- C4H6N4O3S2 (space group P-1): PET-MAD-S 1.6+D3(BJ) (machine-learned potential) cell volume V 401.6 Å³, number of atoms in the cell 38
- LaY2Si6 (space group R-3m): r²SCAN cell volume V (hexagonal axes) 540.1 Å³, number of formula units Z 3
- CH8N4O4Te (space group P-1): rVV10 volume of the conventional unit cell 343.3 Å³, number of atoms in the cell 36
- Cd3S2Se (space group Cmc21): GGA-PBEsol cell volume V (24 atoms) 618.9 Å³
- MoSbAs (space group Cmc21): LDA unit cell volume (12 atoms) 228.6 Å³
- NbVO4 (space group Cmmm): MACE-MPA-0 (machine-learned potential) unit cell volume 139.7 Å³, number of atoms in the cell 12, volume per atom 11.64 Å³
- delafossite ScCuO2 (space group R-3m): PET-MAD-S 1.6 (machine-learned potential) cell volume V (hexagonal axes) 152.4 Å³, number of formula units Z 3
- Mg2IrGa3 (space group Cmcm): r²SCAN unit cell volume 391.0 Å³, number of formula units Z 4
- VWFe2Co8 (space group P-4m2): MACE-MPA-0 (machine-learned potential) cell volume (Z = 2) 282.2 Å³, volume per atom 11.76 Å³
- Mn3PdO8 (space group R-3m): r2SCAN+U+rVV10 cell volume V (hexagonal axes) 385.9 Å³, number of atoms in the cell 36
- Fr2Pb3O6 (space group C2/m): r²SCAN conventional cell volume 460.2 Å³, number of formula units Z 2
- ordered AlP0.8Sb0.2 (space group Imm2): r²SCAN unit cell volume 441.6 Å³, number of atoms in the cell 20, volume per atom 22.08 Å³
- GeTeSe (space group P21/c): rev-vdW-DF2 unit cell volume 360.9 Å³, number of formula units Z 4
- antiperovskite tetracobalt nitride: r2SCAN+rVV10 cell volume (5 atoms) 50.42 Å³
- CeSeSI2 (space group C2/m): r2SCAN+rVV10 unit cell volume 709.0 Å³, number of atoms in the cell 20, volume per atom 35.45 Å³
- europium hexaboride (EuB6) (space group Pm-3m): r2SCAN+rVV10 conventional cell volume 71.19 Å³, number of formula units Z 1
- Li8NiPd3Si4 (space group P-43m): r²SCAN volume of the conventional unit cell (Z = 1) 199.8 Å³
- hcp Y (space group P63/mmc): r²SCAN volume of the conventional unit cell (2 atoms) 66.99 Å³, volume per atom 33.49 Å³
- Gd3GaO6 (space group Cm): SevenNet-0 (machine-learned potential) cell volume (20 atoms) 313.7 Å³
- ZnIr2Se4 (space group Fd-3m): PET-OMAD-S (machine-learned potential) unit cell volume (56 atoms) 1136 Å³, volume per atom 20.29 Å³
- ordered Hf0.5Ti1.5P (space group I4mm): r2SCAN+SOC unit cell volume (12 atoms) 184.5 Å³
- PbSnSSe (space group P2/m): HSE unit cell volume 216.9 Å³, number of formula units Z 2
- ScZrPd4Ga2 (space group P-6m2): r2SCAN+SOC conventional cell volume 136.0 Å³, number of formula units Z 1, volume per atom 17.00 Å³
- Cu2In3Sn (space group Amm2): r²SCAN cell volume 250.4 Å³, number of formula units Z 2, volume per atom 20.86 Å³